When NbTe2Br2 (space group P-1, #2) (+4.5% biaxial strain in the (001) plane) is calculated with rVV10, the lowest optical phonon frequency at Γ (imaginary shown as negative) is 47.76 cm^-1.
When AgV2(P2O7)2 (space group P-1) is calculated with r2SCAN, the magnetization M is 0.14 Bohr magnetons per atom.